Experimentally, Gd2W3O12 (C2/c) has a density of 7470 kg/m³ and a formation enthalpy of -4607 kJ/mol, or -2.809 eV/atom (298 K). We ran r2SCAN on gadolinium tungstate (Pbcn, No. 60) and found that its energy above the convex hull is 32 meV/atom, its cohesive energy per atom is 6.69 eV/atom, its mass per unit volume is 4.73 g/cm3 and its energy of formation including the spin-orbit interaction is -2.795 eV/atom.